First-principles data

When BaF$_{2}$ [P$\bar{6}$2m] is calculated with DFT (r2SCAN), the theoretical density is 5.47 g/cm³ and the cohesive energy of the solid is 5.42 eV/atom. Measurements on BaF2 (Fm-3m) find a cohesive energy of 366.7 kcal/mol. Measurements on BaF2 (phase not stated) find a density of 4.89 g/cm³ (cubic).
When K$_{2}$PtBr$_{4}$ [P4/mmm] ((001) plane strained biaxially by +1%) is calculated with DFT (PBEsol), the average volume per atom is 33.6 Å³ per atom.
When LaNbS$_{4}$ [C2/c] is calculated with DFT (PBEsol), the electron effective mass is 0.38 mₑ.
We ran DFT (r2SCAN) on ZnMo6S8 [P-1] and found that its average volume per atom is 19.2 Å³ per atom.
We ran r2SCAN+rVV10 on YAsTe [I4/mmm] and found that its lowest intraband plasma frequency over all polarization directions is 2.56 eV, its maximum directional plasma frequency ω$_{p}$,max is 5.16 eV, its rms electron velocity at the Fermi level is 8.17 10⁵ m/s, its ρλ is 22.2 10⁻¹⁶ Ω m², its resistivity–mean free path product along the most favorable axis is 18.1 10⁻¹⁶ Ω m² and its ρ × λ (worst-case axis) is 40.0 10⁻¹⁶ Ω m².
We ran DFT (r2SCAN) on Li2CrNbO4 [P63/mmc] and found that its maximum local magnetic moment is 2.38 μ_B and its magnetization is 0.00 T.
We ran PW91 on Ga$_{2}$AlAs$_{3}$ [I$\bar{4}$m2] and found that its electron effective mass is 0.06 mₑ.
When NaLiWO$_{4}$ [Cc] is calculated with DFT (r2SCAN), the high-frequency dielectric constant is 2.51, the wavenumber of the softest optical phonon is 41 cm^-1, the top of the phonon spectrum at Γ with the LO–TO correction applied is 963 cm^-1 and the frequency ω for in-phase motion of lithium and its periodic copies is 433 cm^-1.
We ran DFT (r2SCAN) on Cs$_{3}$CuO$_{3}$ [P$\bar{6}$2m] and found that its net magnetization is 0.00 Bohr magnetons per atom.
We ran Stillinger-Weber (force field) on zinc-blende CdS [F$\bar{4}$3m] (uniaxially strained by +3.6% along [111], zero transverse strain) and found that its strain-induced change in total energy is 11.91 meV/atom and its uniaxial tensile stress (negative in compression) is 4.188 GPa.
When BaHgO$_{2}$ [R$\bar{3}$m] ((0001) plane strained biaxially by -1%) is calculated with DFT (PBEsol), the incompressibility is 55 GPa.
When CuBr [P63/mmc] is calculated with GW (G0W0@PBEsol), the calculated electronic band gap is 1.15 eV. Experiment gives CuBr (zincblende, F-43m) a band gap of 3.07 eV (4 K, two-photon absorption).